Computed values

When LaCu2Al [R-3m, no. 166] is calculated with MS0, the cell volume (hexagonal axes) is 233.7 Å³, the number of atoms in the cell is 12 and the volume per atom is 19.47 Å³.
When Ti3V2S2Se8 [P3m1, no. 156] is calculated with PBE+D3(BJ), the cell volume is 289.3 Å³ and the number of atoms in the cell is 15.
When La2Zn2BN3 [Cmcm, no. 63] is calculated with r2SCAN meta-GGA, the cell volume is 2368 Å³ and the number of atoms in the cell is 160.
We ran OFR2 on MnCuCoAl [F-43m] and found that its cell volume (16 atoms) is 191.4 Å³.